With DFT-LDA, we obtain for orthorhombic Hg2PbSSe2 [Cmc21, orthorhombic] a unit cell volume of 706.0 Å³ and a number of atoms in the cell of 24.
With GGA-PBEsol, we obtain for Hg2Cd3S2Se3 [R3m] a unit cell volume (hexagonal axes) of 814.0 Å³ and a number of formula units Z of 3.
Calculations on orthorhombic CuRh [Pmma, orthorhombic] with GGA-PBE yield a unit cell volume of 53.14 Å³, a number of atoms in the cell of 4 and a volume per atom of 13.29 Å³.
Calculations on monoclinic RuTa2KTe3 [P21/m, monoclinic] with vdW-DF3-opt2 yield a unit-cell volume (28 atoms) of 739.5 Å³.
Calculations on hexagonal Mn2Ge [P63/mmc, hexagonal] with r²SCAN yield a cell volume V (Z = 2) of 86.58 Å³ and a volume per atom of 14.43 Å³.
With r²SCAN, we obtain for orthorhombic ReCaKH9 [Pnma, orthorhombic] a unit cell volume (Z = 4) of 471.8 Å³ and a volume per atom of 9.830 Å³.
With r²SCAN, we obtain for orthorhombic Co4Ti6Si3Ge3 [Amm2, orthorhombic] a unit-cell volume of 443.8 Å³ and a number of formula units Z of 2.
Calculations on GaHfS4Cl [Pmmn] with r2SCAN+rVV10 yield a conventional cell volume of 297.8 Å³ and a number of atoms in the cell of 14.
With MACE-MPA-0 (machine-learned potential), we obtain for tetragonal Zn2BeMgSe4 [I-42m, tetragonal] a volume of the unit cell of 364.2 Å³ and a number of atoms in the cell of 16.
Calculations on monoclinic tellurium(IV) oxide (TeO2) [P2/c, monoclinic] with r2SCAN+rVV10 yield a unit-cell volume of 1233 Å³ and a number of formula units Z of 26.
With MACE-MPA-0 (machine-learned potential), we obtain for hexagonal PbFe2 [P63/mmc, hexagonal] a unit cell volume (Z = 2) of 96.42 Å³.
With r²SCAN, we obtain for cubic LaMg2Nd [Fm-3m, cubic] (remark: not the ground state) a unit cell volume (16 atoms) of 507.6 Å³.
With r²SCAN, we obtain for monoclinic Zn6S2Te3Se [Cm, monoclinic] a unit cell volume (Z = 2) of 588.1 Å³.
With vdW-DF-C09, we obtain for orthorhombic indium(II) telluride (InTe) [Fmm2, orthorhombic] a conventional cell volume (16 atoms) of 567.3 Å³.
Calculations on triclinic ZnZr6N [P-1, triclinic] with r²SCAN yield a unit-cell volume (8 atoms) of 157.9 Å³.
Calculations on tetragonal OsTa2B2 [P4/mnc, tetragonal] with r²SCAN yield a volume of the conventional unit cell of 237.2 Å³ and a number of formula units Z of 4.